rev-vdW-DF2 run on cubic AlZr3 (Pm-3m) finished: conventional cell volume (Z = 1) = 82.60 Å³, volume per atom = 20.65 Å³
DFT-r2SCAN run on Ga3BP3Sb (P3m1) finished: unit cell volume (Z = 1) = 159.6 Å³
DFT-HSE06 run on orthorhombic SnSc4Se2S (Imma) finished: conventional cell volume (Z = 4) = 668.1 Å³
DFT-PBEsol run on rock-salt TiN (Fm-3m) finished: cell volume = 74.29 Å³, number of atoms in the cell = 8
DFT-HSE06 run on monoclinic RbCsO2Cl (Cm) finished: volume of the conventional unit cell = 299.8 Å³, number of atoms in the cell = 10, volume per atom = 29.98 Å³
r2SCAN+U run on CsNiO2 (P1) finished: cell volume V = 423.2 Å³, number of formula units Z = 5
MACE-MPA-0 (machine-learned potential) run on Y5S6 (C2/m) finished: cell volume V = 505.9 Å³, number of atoms in the cell = 22
DFT-r2SCAN run on orthorhombic HgPb3SeTe3 (Amm2) finished: cell volume (Z = 2) = 539.9 Å³, volume per atom = 33.75 Å³
B3PW91 run on Rb2ZrClI3Br2 (Cm) finished: volume of the conventional unit cell (Z = 2) = 777.0 Å³
PET-OMAD-S (machine-learned potential) run on Mg3AsCl3 (Pm-3m) finished: unit-cell volume (Z = 1) = 145.2 Å³, volume per atom = 20.74 Å³
DFT-r2SCAN run on Na4ThW4O16 (I41/a) finished: unit cell volume (100 atoms) = 1555 Å³
PET-OMat-S (machine-learned potential) run on orthorhombic MnMoV6 (Cmmm) finished: volume of the unit cell (16 atoms) = 212.8 Å³
DFT-r2SCAN run on In2MoO6 (P42/mnm) finished: cell volume V (18 atoms) = 221.4 Å³
r2SCAN+U run on monoclinic Cr2KO4 (P21/m) finished: volume of the conventional unit cell = 185.6 Å³, number of formula units Z = 2
DFT (LDA) run on BaPt3Ag2 (P6/mmm) finished: unit-cell volume (6 atoms) = 115.2 Å³
DFT-r2SCAN run on orthorhombic Fe2KF6 (Cmmm) finished: unit cell volume = 252.5 Å³, number of formula units Z = 2
MACE-MPA-0 (machine-learned potential) run on monoclinic Al3GaO6 (Pm) finished: cell volume = 96.89 Å³, number of formula units Z = 1, volume per atom = 9.689 Å³
DFT-r2SCAN run on cubic Re2Y (Fd-3m) finished: volume of the conventional unit cell (Z = 8) = 446.9 Å³
DFT-r2SCAN run on tetragonal PtSrSi3 (I4mm) finished: conventional cell volume (10 atoms) = 184.9 Å³
DFT-r2SCAN run on tetragonal CoFe3As2 (P-4m2) finished: unit cell volume = 82.80 Å³, number of formula units Z = 1
DFT-r2SCAN run on tetragonal Cu3PdPt2 (P4/mmm) finished: volume of the conventional unit cell = 80.44 Å³, number of atoms in the cell = 6, volume per atom = 13.41 Å³
rVV10 run on monoclinic Ti2SnS6 (C2/m) finished: unit cell volume = 389.6 Å³, number of formula units Z = 2, volume per atom = 21.64 Å³
DFT (LDA) run on orthorhombic SnAu2Ba2 (Immm) finished: unit cell volume = 282.8 Å³, number of atoms in the cell = 10, volume per atom = 28.28 Å³
r2SCAN+rVV10 run on triclinic C20H23N3O7 (P1) finished: cell volume (Z = 1) = 461.1 Å³
DFT-PBEsol run on tetragonal Ga2PN (P-4m2) finished: conventional cell volume = 61.49 Å³, number of atoms in the cell = 4
DFT-r2SCAN run on rhombohedral Al5La9S21 (R3) finished: volume of the conventional unit cell (hexagonal axes) = 4939 Å³, number of atoms in the cell = 210
SevenNet-0 (machine-learned potential) run on cubic SnCu7 (Fm-3m) finished: volume of the conventional unit cell = 423.4 Å³, number of atoms in the cell = 32, volume per atom = 13.23 Å³
DFT-r2SCAN run on Ba2CdSi2O7 (P-421m) finished: unit cell volume (Z = 2) = 388.8 Å³
DFT-PBEsol run on orthorhombic TaLaO4 (Cmc21) finished: conventional cell volume = 323.8 Å³, number of formula units Z = 4
DFT-r2SCAN run on Cu3S4 (Fd-3m) finished: unit-cell volume = 917.8 Å³, number of formula units Z = 8
MS-PBEl run on A15 GaNb3 finished: conventional cell volume (Z = 2) = 136.7 Å³
MACE-MPA-0 (machine-learned potential) run on rhombohedral ZnPdLu2O6 (R-3) finished: unit cell volume (hexagonal axes, 30 atoms) = 367.4 Å³, volume per atom = 12.25 Å³